Computed values

According to r2SCAN meta-GGA, FeSbSn$_2$ [I4$_1$/acd] has a cell volume (64 atoms) of 1486 Å³. According to r2SCAN meta-GGA, MgAl2 [P63/mmc] has a cell volume V (24 atoms) of 440.9 Å³. At the r2SCAN meta-GGA level, GeNi$_9$Pb$_2$ [P$\bar{3}$m1] shows a cell volume of 151.1 Å³, a number of atoms in the cell of 12 and a volume per atom of 12.59 Å³. According to r2SCANh, YBi3Ta12O36 [Cm] has a unit cell volume of 1321 Å³ and a number of atoms in the cell of 104. At the GGA-PBEsol level, PbP2O6 [C2/m] shows a conventional cell volume of 268.2 Å³, a number of formula units Z of 2 and a volume per atom of 14.90 Å³. According to r2SCAN+rVV10, 4H-zinc sulphide [P6$_3$mc] has a volume of the unit cell of 154.8 Å³ and a number of formula units Z of 4. According to r2SCAN meta-GGA, AuGe$_6$P$_6$ [C2/m] has a volume of the unit cell (26 atoms) of 577.5 Å³. At the PBE+D3 level, zinc silicon nitride [R3m] shows a volume of the unit cell (hexagonal axes) of 127.8 Å³, a number of formula units Z of 3 and a volume per atom of 10.65 Å³. At the r2SCAN meta-GGA level, Al$_2$As$_4$Zn [C2/c] shows a unit cell volume (112 atoms) of 2614 Å³. According to r2SCAN meta-GGA, UCd2P2O10 [C2/m] has a cell volume (Z = 2) of 429.9 Å³ and a volume per atom of 14.33 Å³. At the GGA-PBEsol level, LaLi$_3$Y$_2$ [P4/mmm] shows a unit cell volume (Z = 1) of 154.8 Å³. At the r2SCAN meta-GGA level, Fe$_7$Ti [Im$\bar{3}$m] shows a volume of the conventional unit cell (16 atoms) of 192.2 Å³ and a volume per atom of 12.01 Å³. According to GGA-PBEsol, Zr3AlN [Cmcm] has a cell volume of 341.6 Å³, a number of formula units Z of 4 and a volume per atom of 17.08 Å³. At the r2SCAN meta-GGA level, BaN$_3$Ru [Cmcm] shows a cell volume of 320.1 Å³ and a number of formula units Z of 4. According to r2SCAN+rVV10, CuInMnTe$_3$ [Cm] has a unit cell volume (12 atoms) of 361.4 Å³. According to PET-OMat-S (machine-learned potential), Cd$_3$CoS$_4$ [Amm2] has a cell volume (Z = 2) of 384.3 Å³ and a volume per atom of 24.02 Å³. At the DFT-LDA level, Cd$_2$Cl$_4$I$_2$Mn [C2/m] shows a conventional cell volume of 492.4 Å³ and a number of atoms in the cell of 18. At the r2SCAN+SOC level, AsBiSr$_3$ [Pm$\bar{3}$m] shows a unit-cell volume (5 atoms) of 201.2 Å³. At the r2SCAN meta-GGA level, K2SiN2 [Ibam] shows a volume of the unit cell of 329.4 Å³, a number of atoms in the cell of 20 and a volume per atom of 16.47 Å³. At the r2SCAN+rVV10 level, sphalerite-type cadmium selenide shows a unit-cell volume (8 atoms) of 227.2 Å³ and a volume per atom of 28.40 Å³. According to r2SCAN meta-GGA, Pb$_3$SSe$_2$ [Cmcm] has a cell volume (24 atoms) of 693.5 Å³. At the WC level, RbKZn₂Sb₂ [#164] shows a unit cell volume of 189.0 Å³ and a number of formula units Z of 1. According to r2SCAN+rVV10, Si$_2$Th$_3$ [P4/mbm] has a unit cell volume (Z = 2) of 254.5 Å³ and a volume per atom of 25.45 Å³. According to GGA-PBE, BaPtAl [P-6m2] has a unit cell volume (3 atoms) of 82.95 Å³. At the r2SCAN+U level, Cr$_3$F$_9$Rb [P6/mmm] shows a volume of the unit cell of 186.4 Å³ and a number of formula units Z of 1. At the r2SCAN+rVV10 level, MgO$_6$SnZr$_2$ [Pc] shows a unit cell volume (Z = 8) of 1046 Å³. At the r2SCAN meta-GGA level, Ge$_2$O$_7$Sr$_3$ [I4/mmm] shows a cell volume of 291.4 Å³ and a number of formula units Z of 2. At the r2SCAN meta-GGA level, CaPdAuSi2 [I-4m2] shows a unit cell volume (Z = 2) of 180.6 Å³ and a volume per atom of 18.06 Å³. At the MACE-MPA-0 (machine-learned potential) level, Ir2As2TeSe [P21] shows a unit-cell volume (12 atoms) of 231.0 Å³. According to MACE-MPA-0 (machine-learned potential), CdHg$_4$S$_5$ [I$\bar{4}$m2] has a unit cell volume of 539.5 Å³, a number of atoms in the cell of 20 and a volume per atom of 26.97 Å³. At the r2SCAN meta-GGA level, Al$_2$SiSnSr$_3$ [Imm2] shows a volume of the conventional unit cell (14 atoms) of 419.2 Å³. According to GGA-PBE, magnesite (MgCO3) [R-3c] has a cell volume (hexagonal axes, Z = 6) of 289.8 Å³.